{"formula": "MgMn2AuN", "sg": "P4/mmm", "xc": "r2SCAN meta-GGA", "mean Bader charge (Mg) [e]": 1.66, "mean Bader charge (Mn) [e]": 0.96, "mean Bader charge (Au) [e]": -1.72, "mean Bader charge (N) [e]": -1.86}
{"formula": "C10H20Cl2CuN4O10", "sg": "P-1", "xc": "r²SCAN+rVV10", "energy above hull [meV/atom]": 168, "cohesive energy [eV/atom]": 4.42, "density [g/cm³]": 1.90}
{"formula": "Ti6CN2", "sg": "No. 136", "case": "oxygen on the nitrogen site, on 1 of 8 sublattice sites", "xc": "r2SCAN meta-GGA", "substitution energy [eV]": -1.64}
{"formula": "CuPO3", "sg": "No. 148", "xc": "r²SCAN shifted to the HSE06 gap", "onset of direct absorption at 1 per μm [eV]": 3.91, "calculated onset above band gap [eV]": 0.32, "onset of direct absorption at 10 per μm [eV]": 4.39, "direct absorption at 589 nm [per μm]": 0.00, "efficiency of an ideal solar cell 0.5 μm thick by direct absorption [%]": 0.2}